DFT results

[a learned potential, on a structure that the potential relaxed and DFT didn't] LaMnAlO4 (space group Pnma, orthorhombic): MLIP-relaxed volume (no DFT relaxation) = 11.42 A^3/atom, MLFF formation energy E_form of the MLFF-optimised structure without DFT re-optimisation = -3.022 eV/atom, MLIP energy above competing phases (MLIP-relaxed structure, no DFT relaxation) = 246 meV/atom
[a learned potential, on a structure that the potential relaxed and DFT didn't] ScTa2S6 (space group P-31m, trigonal): MLIP-relaxed volume (no DFT relaxation) = 20.10 A^3/atom, MLFF formation energy E_form of the MLFF-optimised structure without DFT re-optimisation = -1.366 eV/atom, MLIP energy above competing phases (MLIP-relaxed structure, no DFT relaxation) = 50 meV/atom
[a learned potential, on a structure that the potential relaxed and DFT didn't] La2RhSe (space group R-3m, rhombohedral): MLIP-relaxed volume (no DFT relaxation) = 27.07 A^3/atom, MLFF formation energy E_form of the MLFF-optimised structure without DFT re-optimisation = -1.400 eV/atom, MLIP energy above competing phases (MLIP-relaxed structure, no DFT relaxation) = 70 meV/atom